Task: estimate the r2SCAN+rVV10 result for orthorhombic Rb₂CaZnAs₂ (rubidium calcium zinc arsenide) in Ibam.
Answer: energy of formation -0.77 eV/atom

Task: estimate the r2SCAN result for hexagonal CaYGa intermetallic in P6₃/mmc.
Answer: field gradient Vzz (Ca) -0.12 ×10²¹ V/m², field gradient's asymmetry (Ca) 0.00, quadrupole coupling size (Ca) 0.115 MHz, highest NQR line (Ca) 0.025 MHz, field gradient Vzz (Y) 0.23 ×10²¹ V/m² and field gradient's asymmetry (Y) 0.00

Task: estimate the r2SCAN+rVV10 result for the 99Ru Mössbauer spectrum of Pr6RuBr10 in P-1.
Answer: isomer shift against Ru metal (Ru) 0.49 mm/s, quadrupole coupling (Ru) -1.46 mm/s, field gradient Vzz (Ru) -18.9 ×10²¹ V/m² and field gradient's asymmetry (Ru) 0.16

Task: estimate the r2SCAN result for orthorhombic CoPt₂S₄ (cobalt platinum sulfide) in Imma.
Answer: colour CIELAB (L*) 77, colour CIELAB (a*) -2, colour CIELAB (b*) 6 and colour CIELAB (C*) 7

Q: What does r2SCAN give for the 99Ru Mössbauer spectrum of NiRuIrPt in P4mm?
A: The isomer shift against Ru metal (Ru) is -0.15 mm/s, the quadrupole coupling (Ru) is -0.08 mm/s, the field gradient Vzz (Ru) is -1.03 ×10²¹ V/m² and the field gradient's asymmetry (Ru) is 0.00.

Task: estimate the r2SCAN result for the (112) surface of Mn2FeAl in Imm2 (ending in Mn2FeAl over Mn2FeAl).
Answer: mean surface energy 1.93 J/m² and mean tensile surface stress averaged over directions 0.2 N/m

Task: estimate the PBEsol result for the (001) surface plane of monoclinic HfNb₂Mo₈ intermetallic in C2/m (t_film = 13.7 Å).
Answer: density of states within about 0.2 eV of the Fermi level 0.828 states/eV per atom

Task: estimate the r2SCAN+rVV10 result for monoclinic scandium oxyiodide (ScOI) in C2/m (remark: without LO-TO splitting).
Answer: top optical phonon 570 cm-1

Task: estimate the LDA result for hexagonal Rb₂K₄SbBi in P6̄m2.
Answer: theoretical gap between filled and empty levels 0.000 eV

Q: What does r2SCAN give for Mg2TiIn4 in I4/mmm?
A: The reflectance (450 nm) is 66 %, the reflectance (550 nm) is 64 %, the reflectance (633 nm) is 62 % and the reflectance (650 nm) is 62 %.

Task: estimate the r2SCAN+rVV10 result for the (101) surface plane of tetragonal In₂SbAs in I4̄2d.
Answer: surface energy 0.75 J/m2

Task: estimate the r2SCAN+SOC result for tetragonal V₅Mn₄Pd intermetallic in P4/mmm.
Answer: magnetic anisotropy constant -0.33 MJ/m³, magnetic anisotropy energy -0.031 meV per magnetic atom and spin magnetisation 0.10 T

Q: What does r2SCAN+rVV10 give for triclinic CuHTe in P1̄?
A: The states at Fermi level with spin-orbit coupling is 0.22 per eV per atom.

Q: What does r2SCAN give for monoclinic Li₃SrP₂ (lithium strontium phosphide) in C2/m?
A: The mean electron mass is 0.62 m_e.

Q: What does r2SCAN+U and HSE06 give for monoclinic Ni₃Ti₃Te₂O₁₆ in Cm (remark: signs depend on the cell's orientation)?
A: The piezoelectric strain coefficient (d11) is -4.0 pC/N, the piezoelectric strain coefficient (d12) is 0.7 pC/N, the piezoelectric strain coefficient (d13) is 1.6 pC/N, the piezoelectric strain coefficient (d15) is 7.7 pC/N, the piezoelectric strain coefficient (d24) is -2.8 pC/N and the piezoelectric strain coefficient (d26) is 1.1 pC/N.

Task: estimate the r2SCAN result for Heusler Ni₂ZrGa.
Answer: density 8.30 g/cm³, energy above competing phases 66 meV/atom, cohesive energy 5.00 eV/atom and states at Fermi level 0.80 per eV per atom

Q: What does r2SCAN give for monoclinic YMg₅Ag₆ intermetallic in P2/m?
A: The volume is 19.2 Å³/atom.

Task: estimate the r2SCAN+rVV10 shifted to the HSE06 gap result for monoclinic MgIn₂Te₂Se₂ in C2.
Answer: theoretical onset above band gap 0.19 eV, onset of direct absorption at 10 per μm 2.72 eV, direct absorption at 589 nm 1.0 per μm and efficiency of an ideal solar cell 0.5 μm thick by direct absorption 20.4 %

Task: estimate the r2SCAN+D3(BJ) result for monoclinic SbSeCl in C2/m (+3% equibiaxial strain in (100), other strain components zero).
Answer: lowest optical phonon at the zone centre (negative if imaginary) -57.13 cm⁻¹

Task: estimate the r2SCAN result for cubic Na₂LiY₂B₃N₆ in Pn3̄m.
Answer: theoretical least direct gap 2.69 eV

Q: What does HSE06+SOC give for conduction-band electrons in monoclinic YGa₂BO₆ in C2/c?
A: The Seebeck coefficient at 900 K (doping 1e+18 per cm³) is -540 μV/K, the Seebeck coefficient at 900 K (doping 1e+19 per cm³) is -343 μV/K and the Seebeck coefficient at 900 K (doping 1e+20 per cm³) is -161 μV/K.

Q: What does PET-OMat-S (machine-learned potential) give for Y2LuAlO6 in R-3?
A: The shear modulus (Hill average) is 72.83 GPa, the Young's modulus (Hill average) is 185.1 GPa, the elastic constant C11 is 306.9 GPa, the elastic constant C12 is 117.1 GPa, the elastic constant C13 is 49.26 GPa and the elastic constant C33 is 209.5 GPa.

Q: What does r2SCAN give for orthorhombic AcMg₂Au intermetallic in Cmcm?
A: The nearest neighbours (Mg–Au) is 2.82 Å and the nearest neighbours (Ac–Au) is 3.16 Å.

Task: estimate the r2SCAN+SOC result for monoclinic vanadium borate (VBO₃) in P2₁/m.
Answer: orbital moments (spins along b, V) -0.038 μB